DFT results

| formula | space group | method | result |
|---|---|---|---|
| BaYAgS3 | Cmcm | r2SCAN+rVV10 | cell volume 576.2 Å³; number of atoms in the cell 24 |
| BeCu2Cl4 | I-42m | GFN1-xTB (tight binding) | conventional cell volume (14 atoms) 300.4 Å³ |
| Sr2CuGe | Amm2 | rev-vdW-DF2 | volume of the unit cell (Z = 2) 233.1 Å³ |
| TiNbGe2Si2 | C2 | PET-MAD-S 1.6 (machine-learned potential) | cell volume (Z = 2) 180.9 Å³ |
| Bi2Se3 | R-3c | r2SCAN+rVV10 | unit cell volume (hexagonal axes, 30 atoms) 928.2 Å³ |
| InGaO2 | I4mm | r2SCAN | unit cell volume 125.8 Å³; number of atoms in the cell 8 |
| PbCd3Zn2Se6 | Cm | r2SCAN+SOC | conventional cell volume (Z = 2) 651.6 Å³ |
| NiCu5 | P2/m | HSE06 | unit cell volume 69.94 Å³; number of atoms in the cell 6 |
| Na3Ni2Al3Si14 | R-3m | HSE06 | volume of the conventional unit cell (hexagonal axes) 2520 Å³; number of atoms in the cell 132 |
| layered LiMoO2 | R-3m | PBEsol | cell volume (hexagonal axes) 105.6 Å³; number of atoms in the cell 12; volume per atom 8.799 Å³ |
| Ti2Fe4GeSi | P4/mmm | PBEsol | cell volume 91.12 Å³; number of formula units Z 1 |
| HfZr3Al12 | Amm2 | SevenNet-0 (machine-learned potential) | unit cell volume (32 atoms) 557.1 Å³ |
| GeSi7 | P3m1 | r2SCAN+rVV10 | unit cell volume 162.6 Å³; number of formula units Z 1 |
| CdHg2SeTe2 | C2 | PET-OMAD-S (machine-learned potential) | cell volume V 344.9 Å³; number of atoms in the cell 12 |
| La2CuBi4 | P-4m2 | r2SCAN | unit cell volume 210.4 Å³; number of atoms in the cell 7 |
| Ca2Cu3O5 | Cmmm | r2SCAN | unit-cell volume (20 atoms) 234.8 Å³ |